With r²SCAN, we obtain for Sr2MnReN4 [Pmmn, #59] a N(EF) of 0.22 per eV per atom.

Calculations on EuNiGeSi [Cmcm] with r²SCAN yield a first-neighbor distance r(Ni–Si) of 2.31 Å, a first-neighbor distance r(Ni–Ge) of 2.36 Å and a first-neighbor distance r(Eu–Ge) of 3.11 Å.

Calculations on BaRhGe [P21/c] with r²SCAN yield a barium 5d density of states at the Fermi energy per eV per barium atom of 0.22, a rhodium 4d density of states at the Fermi energy per eV per rhodium atom of 0.32, a germanium 4s density of states at the Fermi energy per eV per germanium atom of 0.017 and a germanium 4p density of states at the Fermi energy per eV per germanium atom of 0.35.

With Boltzmann equation in r²SCAN+rVV10, we obtain for Cs3K7Zn4Sn4Te17 [R3m] (temperature: 300) a mean relative phonon linewidth at 300 K (dispersion-corrected r2SCAN) of 10.7 %.